Calculated properties

We ran DFT (r2SCAN) on Zn on Ga's site next to a vacancy of As in CuAu-I ordered InGaAs2 (space group P-4m2) (an ordered alloy) and found that its complex binding energy for Zn_Ga (q = -1) + V_As (q = +1) → (Zn_Ga–V_As) (q = 0) (positive = bound) is 0.63 eV. When Hg4CdSe5 (space group I-4m2) is calculated with r2SCAN+rVV10, the volume-normalized absorption cross section of a small nanosphere in water (400–700 nm) is 11 μm²/μm³ and the volume-normalized absorption cross section of a small nanosphere in water (700–1350 nm) is 3.0 μm²/μm³. When an Y antisite on the Ge site in cubic pyrochlore Y2Ge2O7 (at the allowed chemical potentials that minimize its formation energy) is calculated with r2SCAN with HSE06 band edges (remark: further charges may be stable), the formation energy ΔE_f with the Fermi level at the center of the bandgap is 1.82 eV. When Pt5Cu2In (space group Pbam) is calculated with DFT (r2SCAN), the mean Pt Bader volume is 17.1 Å^3, the mean Cu Bader volume is 10.5 Å^3 and the mean In Bader volume is 13.2 Å^3. When the interface of SrZrO3 with BaTiO3, (001) orientation, at the in-plane lattice constant of LaScO3 is calculated with a dielectric-dependent hybrid with spin–orbit coupling (remark: this method failed a lab check: barrier for electrons), the conduction band step from SrZrO3 to BaTiO3 is -1.87 eV. We ran PBEsol+DMFT on FePtNi (space group Amm2) and found that its maximum long-time d-shell magnetic moment in the paramagnetic phase is 2.525 Bohr magnetons and its maximum short-time (τ = 0) d-shell moment is 2.769 Bohr magnetons. When Ca3Ce2ThN6 (space group C2/m) is calculated with DFT (r2SCAN), the ΔE_hull is 8 meV/atom, the energy of cohesion is 5.63 eV per atom, the theoretical density is 6.16 g/cm³ and the formation energy E_f calculated with spin–orbit coupling (SOC) is -1.558 eV per atom. We ran hybrid DFT (HSE06) on N on Ga's site in Ga2AlN3 (space group Imm2) and found that its E(−1/−2) - E_VBM is 3.63 eV and its E_CBM - E(−1/−2) is 0.14 eV.